First-principles data

r2SCAN+U+rVV10 gives AgMnCl5 in Cc an energy above hull of 37 meV/atom and a density of 3.45 g/cm³.